Computed values

compound, symmetry, functional, result
Ge2Bi2SeSTe3, "Cm, monoclinic", LDA, unit-cell volume (18 atoms) 514.1 Å³
RhMg, R-3m, r2SCAN, "volume of the conventional unit cell (hexagonal axes, 6 atoms) 88.35 Å³"